monoclinic CsVCl6 (space group C2/m, monoclinic) | PET-OMAD-S (machine-learned potential) | lowest zone-centre optic mode frequency (negative when imaginary): 38.83 cm-1
Rb2CuTaSe4 (space group Fddd), Dy on Cu's site, in the growth that favours it most | r²SCAN+rVV10 with HSE06 band edges | E_f(q = +1, EF = E_VBM): 2.37 eV | E_f(q = 0, EF = E_VBM): 3.58 eV | E_f(q = -1, EF = E_VBM): 6.05 eV | E_f(q = -2, EF = E_VBM): 9.35 eV